Computed values

crystal & symmetry & system & functional & remark & result \\
\hline
Sr2CdSnCl8 & P2/m & - & r2SCAN+rVV10 & - & theoretical band gap 3.49 eV \\
FeAuO & Cm, No. 8 & - & r2SCAN & - & net moment 0.64 μB per atom \\
yttrium aluminium monoclinic (YAM) & - & V$_{O}$ center, site 4e at 0.08 0.51 0.39, in the growth that favours it most & r2SCAN with HSE06 band edges & further charges may be stable & formation energy with Fermi level at valence band top (charge +2) -6.56 eV; formation energy with Fermi level at valence band top (charge +1) -3.03 eV; formation energy with Fermi level at valence band top (charge 0) 1.56 eV \\
EuTl$_3$ & Pm$\bar{3}$m, No. 221 & - & r2SCAN & - & plasma frequency 6.15 eV; rms Fermi velocity 7.87 ×10⁵ m/s; resistivity times mean free path 10.9 ×10⁻¹⁶ Ω m² \\
SrGa$_2$I$_4$ & C2/m, No. 12 & - & r2SCAN+rVV10 & - & electron mass (along b) 0.28 m_e; electron mass (at 8° from c) 0.42 m_e; electron mass (at 8° from the normal to the bc plane) 0.91 m_e \\
SrAl$_4$ & I4/mmm, No. 139 & on the lattice of SrMg4 & AM05 & - & theoretical band gap 0.00 eV \\
SrIrZnSn2 & P4/nmm & - & r2SCAN & - & colour CIELAB (L*) 80; colour CIELAB (a*) 0.00; colour CIELAB (b*) 10; colour CIELAB (C*) 10 \\
K$_3$Pu(PO$_4$)$_2$ & P2$_1$/m, No. 11 & - & r2SCAN+U & - & energy above hull 0.0 meV/atom; density 4.55 g/cm³ \\
PdGa$_2$ & Fm$\bar{3}$m, No. 225 & - & r2SCAN & - & electrons per atom (filled shells, Pd 4d) 9.2; band centre from the Fermi level (filled shells, Pd 4d) -3.93 eV; electrons per atom (filled shells, Ga 4s) 1.1; band centre from the Fermi level (filled shells, Ga 4s) -6.54 eV; electrons per atom (filled shells, Ga 4p) 1.9; band centre from the Fermi level (filled shells, Ga 4p) -3.57 eV \\
Na$_4$Ag$_3$PbF$_{12}$ & Im$\bar{3}$, No. 204 & - & r2SCAN & - & site moments (Ag) 0.56 μB; site moments (F) 0.11 μB \\
La$_6$Ag$_5$ & Immm, No. 71 & - & r2SCAN & - & interband ε2 (3 eV) 7.1; interband ε2 (5 eV) 4.1 \\
NiSb$_2$(101) on a RbIO$_3$(11$\bar{2}$0) substrate & - & - & r2SCAN+rVV10 & - & shortest distance across 2.18 Å; interface dipole 0.11 eV \\